Task: estimate the DFT (r2SCAN) result for NiTi6N4 (#63).
Answer: Drude plasma frequency 2.98 eV, r.m.s. Fermi speed 2.81 ×10⁵ m/s, interconnect figure of merit ρλ 17.0 ×10⁻¹⁶ Ω m², min. plasma freq. 2.34 eV, largest principal value of ω_p 3.74 eV and resistivity × MFP along the best axis 11.0 ×10⁻¹⁶ Ω m²

Task: estimate the r²SCAN+rVV10 result for Sr3GeP4 (#62).
Answer: K_0 48 GPa

Task: estimate the DFT (r2SCAN) result for CuMn2F9 (#12).
Answer: average spin moment m_s per Mn site including the moments it induces 2.99 μ_B

Task: estimate the r²SCAN with hybrid band edges result for amorphous Ta0.6Si0.4O1.67N0.42 on GaN (remark: a learned potential made the glass).
Answer: hole barrier from the semiconductor into the insulator 0.525 eV

Task: estimate the r²SCAN + spin-orbit coupling result for rocksalt SrTe (#225).
Answer: Seebeck coefficient at zero doping and T = 900 K -320 uV/K

Q: What does r²SCAN+rVV10 give for amorphous Ta54Hf38Al8 oxide (remark: a learned potential made the glass)?
A: The mass density is 7.887 g/cm³, the elastic modulus (E) is 107.896 GPa, the average cation coordination number is 5.826, the bond length averaged over all bonds is 2.016 Å and the formation energy per atom is -3.275 eV per atom.

Q: What does DFT (r2SCAN) give for La4Fe (Fdd2)?
A: The DOS at the Fermi level is 0.90 per eV per atom.

Task: estimate the r²SCAN+U+rVV10 result for BiFe2Cl8 (C2/m).
Answer: electron DOS effective mass 7.1 m_0, effective DOS N_c (T = 300 K) 4.7e+20 cm⁻³, splitting between the lowest CB and the next like-spin CB 1.66 eV, effective mass of a hole (m*_h) 7.7 m_0, hole DOS mass m_dh 9.7 m_0 and N_v at 300 K 7.6e+20 cm⁻³

Task: estimate the r²SCAN+rVV10 result for BaSrNiZn (#160).
Answer: enthalpy of formation -0.1 eV per atom

Q: What does DFT (r2SCAN) give for GaAlN2 (#160) (+1% biaxial strain in the (0001) plane) (remark: without LO-TO splitting)?
A: The top zone-centre optical mode is 721 cm^-1.

Q: What does PET-OMat-S (machine-learned potential) give for BaSrPt2Ga3 (#8)?
A: The K_0 is 63 GPa.

Task: estimate the r²SCAN on a learned potential's paths result for europium vacancy migration in EuCo2Al9 (#191) (path: the easiest).
Answer: activation barrier for hopping 1.88 eV

Task: estimate the r²SCAN shifted to the HSE06 gap result for BaMgMo2O8 (#164).
Answer: ordinary refractive index at 589 nm 1.89 and refractive index at 589 nm for light polarized along c 1.88

Task: estimate the an optimally tuned hybrid (PBE-based) result for KAgO (I4/mmm).
Answer: tuned fraction of short-range exact exchange 21.0 % and spread Ω of the Wannier function used in the optimal tuning 1.17 Å²

Q: What does hybrid DFT (HSE06) give for K2ZnHfO4 (#82)?
A: The computed band gap is 4.7 eV.

Task: estimate the DFT (r2SCAN) result for PmZn3P3 (#194).
Answer: enthalpy of formation -0.7 eV per atom

Task: estimate the DFT (r2SCAN) result for Pd7AlP2Te2 (#139).
Answer: enthalpy of formation -0.5 eV per atom

Q: What does r²SCAN shifted to the HSE06 gap give for La(SH)2Br (#11)?
A: The zero-frequency electronic refractive index is 2.08, the high-frequency dielectric constant is 4.33, the optical constant n at 589 nm is 2.15, the long-wavelength refractive-index anisotropy is 0.024, the optical anisotropy Δn (589 nm) is 0.032 and the V-number is 22.

Task: estimate the DFT (r2SCAN) result for the a-Al2O3–crystalline OsTa interface (remark: a learned potential made the glass).
Answer: workfunction of the detached gate metal 4.549 eV and rigid work of separation 3.190 J/m^2

Task: estimate the r²SCAN+rVV10 result for MgCdSeS (#156).
Answer: second-order elastic constant C11 79.1 GPa, second-order elastic constant C12 47.0 GPa, second-order elastic constant C13 40.3 GPa, second-order elastic constant C33 88.3 GPa, second-order elastic constant C44 14.6 GPa and second-order elastic constant C14 -0.9 GPa

Q: What does r²SCAN+D3(BJ)-ATM+SOC give for Au2ZnGa2 (#164)?
A: The V/N is 17 Å3/atom.

Q: What does DFT (r2SCAN) give for Zr2IrPt (#38)?
A: The Zr 4d PDOS at E_F (states/eV/Zr atom) is 0.92, the Ir 5d PDOS at E_F (states/eV/Ir atom) is 0.33 and the Pt 5d PDOS at E_F (states/eV/Pt atom) is 0.16.

Task: estimate the DFT (r2SCAN) result for ZnSiTeO6 (P42nm).
Answer: CB to CB+1 separation ΔE at the CBM k-point 1.39 eV, closest approach in energy of the top valence band to the next lower band around the VBM 0.00 eV, minimum eigenvalue of the hole effective-mass tensor 1.37 m_0, maximum eigenvalue of the hole effective-mass tensor 3.51 m_0, magnitude of the exchange splitting of the valence band edge 0.00 eV and energy separation between the highest and second-highest valence bands at the VBM k-point 0.41 eV

Q: What does r²SCAN+U give for Ni2GeO4 (#227)?
A: The phonon free energy at 50 K is 72 meV/atom, the phonon free energy at 100 K is 71 meV/atom, the phonon free energy at 200 K is 64 meV/atom, the phonon free energy at 298 K is 51 meV/atom, the phonon free energy at 600 K is -26 meV/atom and the phonon free energy at 1000 K is -182 meV/atom.